We ran DFT (PBE) on Ni3Au3Sn2 in Pm and found that its cell volume V (Z = 1) is 131.8 Å³. We ran r2SCAN+rVV10+SOC on orthorhombic KBaI3 in Cmcm and found that its unit cell volume (20 atoms) is 930.0 Å³ and its volume per atom is 46.50 Å³. We ran DFT (PBEsol) on trigonal MgCd2HgS4 in P3m1 and found that its unit-cell volume (8 atoms) is 194.7 Å³. We ran r2SCAN+rVV10 on tetragonal BeSiS3 in I-42d and found that its conventional cell volume is 715.2 Å³, its number of atoms in the cell is 40 and its volume per atom is 17.88 Å³. We ran r2SCAN meta-GGA on baddeleyite titanium dioxide and found that its cell volume is 116.1 Å³, its number of formula units Z is 4 and its volume per atom is 9.674 Å³. We ran r2SCAN+rVV10 on tetragonal Be9Te6Se2Br2 in P-4m2 and found that its conventional cell volume is 410.0 Å³ and its number of formula units Z is 1. When orthorhombic Cs3CuGe4 in Pmmn is calculated with r2SCAN meta-GGA, the volume of the conventional unit cell (Z = 2) is 569.3 Å³ and the volume per atom is 35.58 Å³. We ran DFT (PBEsol) on orthorhombic La5Mg in Cmmm and found that its unit cell volume is 386.4 Å³ and its number of formula units Z is 2. When hexagonal MoSTe in P63mc is calculated with DFT-LDA, the unit-cell volume is 119.2 Å³, the number of atoms in the cell is 6 and the volume per atom is 19.87 Å³. We ran DFT-LDA on CuAu-ordered AlGaN2 and found that its conventional cell volume (4 atoms) is 43.58 Å³. When tetragonal In3AlP4 in I-42m is calculated with HSE06 hybrid DFT, the conventional cell volume is 387.7 Å³, the number of atoms in the cell is 16 and the volume per atom is 24.23 Å³. We ran r2SCAN meta-GGA on hexagonal Y3Mg3Rh2Zn in P-62m and found that its volume of the conventional unit cell is 190.0 Å³ and its number of atoms in the cell is 9. We ran SevenNet-l3i5 (machine-learned potential) on orthorhombic HfZrGe2O8 in Pmm2 and found that its cell volume V is 124.4 Å³ and its number of formula units Z is 1. When cubic silver tantalate is calculated with r2SCAN+D3(BJ), the unit cell volume is 61.54 Å³ and the number of atoms in the cell is 5. When PtV2Se6 in C2/m is calculated with r2SCAN+D3(BJ), the volume of the unit cell is 372.1 Å³ and the number of atoms in the cell is 18. We ran OFR2 on CuAu-type NiPt and found that its conventional cell volume (2 atoms) is 25.82 Å³. We ran r2SCAN meta-GGA on monoclinic LiHgZn3InS6 in C2 and found that its conventional cell volume is 515.0 Å³ and its number of formula units Z is 2. We ran N12 on triclinic LiC2HO2 in P-1 and found that its cell volume V (Z = 2) is 117.8 Å³. When monoclinic zirconium tetrafluoride (ZrF4) in P21/c is calculated with r2SCAN0, the volume of the unit cell (Z = 4) is 236.4 Å³. We ran r2SCAN+rVV10 on monoclinic Sn3O5Te in P2/m and found that its unit cell volume is 1125 Å³ and its number of formula units Z is 8. When tetragonal MnPdNi6 in P4/mmm is calculated with MACE-MPA-0 (machine-learned potential), the volume of the conventional unit cell is 94.21 Å³ and the number of atoms in the cell is 8. When orthorhombic MgCuIn2 in Cmcm is calculated with r2SCAN meta-GGA, the unit-cell volume (Z = 4) is 321.6 Å³. When hexagonal Li2MoAgB4 in P-6m2 is calculated with r2SCAN meta-GGA, the unit-cell volume (Z = 1) is 85.44 Å³. When Ca2Ag in I4/mmm is calculated with r2SCAN+D4, the cell volume (6 atoms) is 182.8 Å³. When Sb3AsS6 in Pmn21 is calculated with r2SCAN+rVV10, the unit cell volume is 481.6 Å³, the number of atoms in the cell is 20 and the volume per atom is 24.08 Å³. When monoclinic Rb2TlAuS2 in C2 is calculated with r2SCAN+rVV10, the volume of the conventional unit cell is 788.2 Å³ and the number of formula units Z is 4. We ran r2SCAN+U on orthorhombic SrMn6O11 in Cmc21 and found that its conventional cell volume (72 atoms) is 764.6 Å³. We ran DFT (PBEsol) on tetragonal RuCo2Ni in P4/mmm (remark: not the ground state) and found that its unit cell volume is 44.34 Å³, its number of atoms in the cell is 4 and its volume per atom is 11.08 Å³. When tetragonal VPdPt2 in P4/mmm is calculated with SevenNet-0 (machine-learned potential), the conventional cell volume is 59.98 Å³, the number of atoms in the cell is 4 and the volume per atom is 14.99 Å³. We ran r2SCAN meta-GGA on orthorhombic Hf2TiB4 in Immm and found that its cell volume V is 154.7 Å³ and its number of formula units Z is 2. When rhombohedral RbLaAsCl in R3m is calculated with DFT (PBE), the unit cell volume (hexagonal axes, 12 atoms) is 415.8 Å³ and the volume per atom is 34.65 Å³. We ran r2SCAN meta-GGA on tetragonal NaPdTl2F6 in I4/mmm and found that its conventional cell volume is 312.9 Å³ and its number of atoms in the cell is 20.